Simulation summary

r2SCAN meta-GGA predicts that ZnPrBaSbO6 (space group Pc) (remark: 4f moments left out) has a magnetic moment per formula unit of 0.00 μB. mBEEF predicts that AgNi7 (space group Fmm2) (remark: another spin order may be lower) has a magnetic moment per formula unit of 5.27 μB.